HSE06+SOC gives Ba4Bi2O [I4mm] an a-axis Seebeck coefficient α_a (undoped, T = 300 K) of 130 μV/K, an a-axis Seebeck coefficient α_a (undoped, T = 600 K) of 88 μV/K, an a-axis Seebeck coefficient α_a (undoped, T = 900 K) of 62 μV/K, an undoped c-axis Seebeck coefficient at room temperature of -452 μV/K, an undoped c-axis Seebeck coefficient at 600 K of -372 μV/K and an undoped c-axis Seebeck coefficient at 900 K of -319 μV/K.
r2SCAN+rVV10 gives Na3Sr2YbBiAs2 [Amm2] an Yb 5d orbital occupancy per atom of 1.5, an Yb 4f orbital occupancy per atom of 13.9, a Bi 6s orbital occupancy per atom of 1.7, an occupied Bi 6s band centre relative to E_F of -11.28 eV and a Bi 6p orbital occupancy per atom of 4.6.
r2SCAN meta-GGA gives hexagonal Y₂O₃ [P-3m1, trigonal] (+2.4% biaxial strain in (0001), no Poisson relaxation) a lowest zone-center optical phonon frequency (negative if imaginary) of 133.4 cm^-1, a mean clamped-ion dielectric constant of 4.106, a direction-averaged n(0) of 2.026 and an extraordinary minus ordinary refractive index of -0.037. Experimentally, unstrained Y2O3 (Ia-3) has an electronic permittivity of 3.64 and a refractive index of 1.92 (at 589 nm).
r2SCAN meta-GGA predicts that CuMgVO₄ [Cmcm, orthorhombic] has an electric field gradient V_zz at Cu of -5.80 ×10²¹ V/m², a Cu quadrupolar asymmetry parameter η_Q of 0.85, a Cu quadrupolar coupling constant C_Q (absolute value) of 30.9 MHz, a position of the highest-frequency peak in the copper NQR spectrum of 17.2 MHz, an electric field gradient V_zz at Mg of -0.33 ×10²¹ V/m² and a Mg quadrupolar asymmetry parameter η_Q of 0.51.